DFT results

Calculations on In5AlN3P3 [#156] with PET-OMat-S (machine-learned potential) yield a G_VRH of 37.05 GPa, a polycrystalline Young's modulus (Hill) of 96.56 GPa, an elastic tensor component C11 of 131.7 GPa, an elastic tensor component C12 of 54.00 GPa, an elastic tensor component C13 of 51.66 GPa and an elastic tensor component C33 of 159.5 GPa. Calculations on Cd2Si2P3As [C2] with DFT (PBEsol) yield a G_VRH of 38.21 GPa, a polycrystalline Young's modulus (Hill) of 98.66 GPa and a ν (Hill average) of 0.291. Calculations on MgLa3O [#221] with DFT (r2SCAN) yield a G_VRH of 35.12 GPa, a polycrystalline Young's modulus (Hill) of 87.70 GPa, an elastic tensor component C11 of 102.9 GPa, an elastic tensor component C12 of 35.67 GPa, an elastic tensor component C44 of 36.16 GPa and a ν (Hill average) of 0.248. Calculations on GaB4P4Sb [Imm2] with PET-OMAD-S (machine-learned potential) yield a G_VRH of 85.85 GPa, a polycrystalline Young's modulus (Hill) of 210.9 GPa, a ν (Hill average) of 0.228, a Vickers hardness HV from an empirical formula of 12.96 GPa, a polycrystalline P-wave velocity of 7.618 km s⁻¹ and a transverse sound velocity vt of the polycrystalline aggregate of 4.521 km s⁻¹. With PET-OMat-S (machine-learned potential), we obtain for TaCo2Al5 [I4/mmm] a G_VRH of 93.35 GPa, a polycrystalline Young's modulus (Hill) of 229.3 GPa, an elastic tensor component C11 of 259.1 GPa, an elastic tensor component C12 of 81.49 GPa, an elastic tensor component C13 of 91.80 GPa and an elastic tensor component C33 of 220.2 GPa. With PET-OMAD-S (machine-learned potential), we obtain for W2Ru5Ir [#38] a G_VRH of 158.7 GPa, a polycrystalline Young's modulus (Hill) of 408.1 GPa, a ν (Hill average) of 0.286, a polycrystalline P-wave velocity of 5.775 km s⁻¹, a transverse sound velocity vt of the polycrystalline aggregate of 3.161 km s⁻¹ and an elastic Debye temperature θD of 436.2 K. With Stillinger-Weber (force field), we obtain for ZnCdHgSe2Te [#8] a G_VRH of 21.95 GPa, a polycrystalline Young's modulus (Hill) of 57.83 GPa, a maximum phonon frequency at Γ (simulation cell) of 301.1 cm^-1, an energy of mixing ΔE_mix (reference states: Cd2HgSe2Te and Zn2HgSe2Te, both in space group P3m1) of 5.270 meV atom⁻¹, a ν (Hill average) of 0.318 and a polycrystalline P-wave velocity of 3.518 km s⁻¹. With PET-OMat-S+D3(BJ) (machine-learned potential), we obtain for ordered YClI1.5Br0.5 [#1] a G_VRH of 4.28 GPa, a polycrystalline Young's modulus (Hill) of 11.23 GPa and a ν (Hill average) of 0.313.